DFT results

Q: What does r²SCAN+rVV10 give for NaAlTe2 (R3)?
A: The volume of the unit cell (hexagonal axes, Z = 9) is 1350 Å³.

Task: estimate the r²SCAN+rVV10 result for orthorhombic TiCu$_2$Te$_3$ (Pmmn).
Answer: cell volume V (12 atoms) 309.2 Å³

Task: estimate the PBEsol result for hexagonal Ga$_2$Sb (P6$_3$/mmc).
Answer: conventional cell volume (Z = 2) 127.7 Å³ and volume per atom 21.29 Å³

Q: What does PET-OMat-S (machine-learned potential) give for monoclinic Sc$_6$Si$_2$BC (C2/m)?
A: The cell volume V (Z = 2) is 359.0 Å³.

Task: estimate the r²SCAN+rVV10 result for IrSi3P3 (P1).
Answer: cell volume V 116.1 Å³ and number of formula units Z 1

Task: estimate the HSE06 result for TaAl8 (I4/mmm).
Answer: unit cell volume 292.8 Å³ and number of atoms in the cell 18

Q: What does PBEsol give for orthorhombic GaSc$_2$Y$_2$N$_5$ (Immm)?
A: The cell volume is 245.1 Å³ and the number of formula units Z is 2.

Q: What does SevenNet-l3i5 (machine-learned potential) give for trigonal InCuCo$_3$Sb (P3m1)?
A: The unit cell volume is 83.96 Å³, the number of atoms in the cell is 6 and the volume per atom is 13.99 Å³.

Q: What does PBEsol give for K2PtSe2 (Immm)?
A: The unit cell volume (Z = 2) is 262.4 Å³ and the volume per atom is 26.24 Å³.

Task: estimate the LDA result for hexagonal TiWS$_2$Se$_2$ (P$\bar{6}$m2).
Answer: conventional cell volume (Z = 1) 110.5 Å³ and volume per atom 18.42 Å³

Task: estimate the PBE result for tetragonal MgSrO$_2$ (P4/mmm).
Answer: conventional cell volume (4 atoms) 57.95 Å³

Task: estimate the LDA result for tetragonal AgZrNb (I4mm).
Answer: unit-cell volume 107.8 Å³ and number of formula units Z 2

Q: What does PBEsol give for CaLaPt4 (C2/m)?
A: The unit cell volume is 260.3 Å³ and the number of atoms in the cell is 12.

Q: What does PET-OMat-S (machine-learned potential) give for monoclinic FeKSe$_2$ (C2/c) (remark: not the ground state)?
A: The unit-cell volume (Z = 4) is 446.9 Å³.

Task: estimate the r2SCAN result for NbN (Fm-3m).
Answer: volume of the unit cell (Z = 4) 85.82 Å³

Task: estimate the PET-OMat-S+D3(BJ) (machine-learned potential) result for Al2PAs (R3m).
Answer: cell volume V (hexagonal axes, 12 atoms) 257.6 Å³ and volume per atom 21.47 Å³

Q: What does CHGNet 0.3.0 (machine-learned potential) give for tetragonal V$_2$MgO$_4$ (I4$_1$/amd)?
A: The unit cell volume (28 atoms) is 315.9 Å³.

Task: estimate the PBE result for MnTaWO6 (P42nm).
Answer: unit cell volume 209.3 Å³ and number of formula units Z 2

Q: What does PBEsol give for orthorhombic ordered AlP$_{0.25}$Sb$_{0.75}$ (Amm2)?
A: The unit cell volume is 428.5 Å³, the number of atoms in the cell is 16 and the volume per atom is 26.78 Å³.

Q: What does r²SCAN+rVV10 give for rhombohedral PaHS$_2$ (R3m)?
A: The volume of the unit cell (hexagonal axes) is 234.7 Å³, the number of formula units Z is 3 and the volume per atom is 19.56 Å³.

Q: What does PBE give for orthorhombic TiSi (Cmcm)?
A: The volume of the conventional unit cell (8 atoms) is 135.9 Å³.

Q: What does r²SCAN+D3(BJ)-ATM give for tetragonal ZnRh$_2$Ge (P4/mmm)?
A: The unit cell volume (4 atoms) is 53.88 Å³.

Q: What does PBEsol give for monoclinic ordered Ga$_{0.25}$Al$_{0.75}$P$_{0.25}$As$_{0.75}$ (Pm)?
A: The cell volume V is 177.8 Å³ and the number of atoms in the cell is 8.

Task: estimate the r²SCAN+U result for Cu3Cr4(PO4)6 (P-1).
Answer: unit cell volume 396.3 Å³ and number of formula units Z 1